First-principles data

Zr2Se (No. 58) / r²SCAN / heat capacity at 50 K and constant volume 18.6 J/(mol K) / heat capacity at 100 K and constant volume 47.4 J/(mol K) / heat capacity at 200 K and constant volume 66.0 J/(mol K) / heat capacity at 298 K and constant volume 70.8 J/(mol K) / heat capacity at 600 K and constant volume 73.8 J/(mol K) / heat capacity at 1000 K and constant volume 74.4 J/(mol K)
BSF (No. 11) / r2SCAN+rVV10 / heat capacity at 50 K and constant volume 9.6 J/(mol K) / heat capacity at 100 K and constant volume 21.6 J/(mol K) / heat capacity at 200 K and constant volume 40.8 J/(mol K) / heat capacity at 298 K and constant volume 51.9 J/(mol K) / heat capacity at 600 K and constant volume 66.0 J/(mol K) / heat capacity at 1000 K and constant volume 71.1 J/(mol K)
FeNbO4 (No. 12) / r2SCAN+U / heat capacity at 50 K and constant volume 12.6 J/(mol K) / heat capacity at 100 K and constant volume 43.8 J/(mol K) / heat capacity at 200 K and constant volume 89.4 J/(mol K) / heat capacity at 298 K and constant volume 112.8 J/(mol K) / heat capacity at 600 K and constant volume 138.0 J/(mol K) / heat capacity at 1000 K and constant volume 145.2 J/(mol K)
Mn2InTaO6 (No. 146) / r2SCAN+U / heat capacity at 50 K and constant volume 32 J/(mol K) / heat capacity at 100 K and constant volume 89 J/(mol K) / heat capacity at 200 K and constant volume 163 J/(mol K) / heat capacity at 298 K and constant volume 199 J/(mol K) / heat capacity at 600 K and constant volume 234 J/(mol K) / heat capacity at 1000 K and constant volume 244 J/(mol K)
Cu2Al2TeSe3 (C2) / r²SCAN / heat capacity at 50 K and constant volume 64.8 J/(mol K) / heat capacity at 100 K and constant volume 122.4 J/(mol K) / heat capacity at 200 K and constant volume 169.6 J/(mol K) / heat capacity at 298 K and constant volume 184.8 J/(mol K) / heat capacity at 600 K and constant volume 195.2 J/(mol K) / heat capacity at 1000 K and constant volume 198.4 J/(mol K)
Ga3AlN4 (No. 8) / r²SCAN / heat capacity at 50 K and constant volume 11.2 J/(mol K) / heat capacity at 100 K and constant volume 44.0 J/(mol K) / heat capacity at 200 K and constant volume 97.6 J/(mol K) / heat capacity at 298 K and constant volume 134.4 J/(mol K) / heat capacity at 600 K and constant volume 178.4 J/(mol K) / heat capacity at 1000 K and constant volume 191.2 J/(mol K)
Ba2CuZnO2Se2 (No. 156) / r²SCAN / heat capacity at 50 K and constant volume 72.8 J/(mol K) / heat capacity at 100 K and constant volume 128.8 J/(mol K) / heat capacity at 200 K and constant volume 169.6 J/(mol K) / heat capacity at 298 K and constant volume 184.0 J/(mol K) / heat capacity at 600 K and constant volume 195.2 J/(mol K) / heat capacity at 1000 K and constant volume 197.6 J/(mol K)
BeCdSi2P4 (No. 82) / r²SCAN / heat capacity at 50 K and constant volume 26.4 J/(mol K) / heat capacity at 100 K and constant volume 66.4 J/(mol K) / heat capacity at 200 K and constant volume 130.4 J/(mol K) / heat capacity at 298 K and constant volume 161.6 J/(mol K) / heat capacity at 600 K and constant volume 188.8 J/(mol K) / heat capacity at 1000 K and constant volume 195.2 J/(mol K)